Computed values

WRu3Si2 (space group P4/mmm) / PET-OMat-S (machine-learned potential) / conventional cell volume: 80.19 Å³ / number of atoms in the cell: 6
ZrMoPd6 (space group Pmm2) / GGA-PBE / unit cell volume (Z = 1): 126.2 Å³
V2WSiGe5 (space group P1) / HSE / cell volume: 127.5 Å³ / number of formula units Z: 1
K2ThSnS4 (space group P2/m) / SevenNet-0 (machine-learned potential) / unit cell volume (8 atoms): 230.5 Å³ / volume per atom: 28.82 Å³
Y4NO3 (space group Pm-3m) / TPSS / conventional cell volume (Z = 1): 111.9 Å³
Pb3Zn17S17 (space group P3m1) / r²SCAN / unit cell volume (74 atoms): 1531 Å³
K2BeGeTe4 (space group I-42m) / r2SCAN+rVV10 / volume of the unit cell (Z = 2): 483.8 Å³
FrKSnO3 (space group C2/c) / r²SCAN / unit cell volume: 480.7 Å³ / number of atoms in the cell: 24
RbTl2VS4 (space group I-42m) / GGA-PBE / cell volume (16 atoms): 475.2 Å³
VAu3 (space group P4/nmm) / MACE-MPA-0 (machine-learned potential) (remark: doubtful: it relaxed to a cell whose proportions differ from the given one's by over 8%) / unit cell volume (8 atoms): 136.1 Å³ / volume per atom: 17.01 Å³
AgSbSn2 (space group P4/mmm) / r²SCAN / volume of the conventional unit cell: 98.01 Å³ / number of formula units Z: 1
TaWAl6 (space group P-6m2) / PET-MAD-S 1.6 (machine-learned potential) / cell volume (Z = 1): 122.1 Å³
LiHfIrGe (space group F-43m) / vdW-DF-cx / conventional cell volume: 241.6 Å³ / number of formula units Z: 4
Cs2RbNbOF5 (space group I4mm) / GGA-PBEsol / cell volume V (Z = 2): 408.7 Å³
Ti3MoC4 (space group R-3m) / GGA-PBEsol / conventional cell volume (hexagonal axes): 238.4 Å³ / number of atoms in the cell: 24
CoCuAl2 (space group R3m) / GGA-PBE / volume of the unit cell (hexagonal axes): 161.5 Å³ / number of formula units Z: 3